DFT results

| crystal | space group | theory | result |
|---|---|---|---|
| trigonal SrMg$_2$S$_3$ | P$\bar{3}$m1 | mBJ | hole mass (harmonic mean over directions) 0.638 m_e |
| orthorhombic ZrRu$_6$Al$_5$ | Immm | r2SCAN | elastic constant (C11) 351 GPa; elastic constant (C12) 152 GPa; elastic constant (C13) 130 GPa; elastic constant (C22) 347 GPa; elastic constant (C23) 150 GPa; elastic constant (C33) 361 GPa |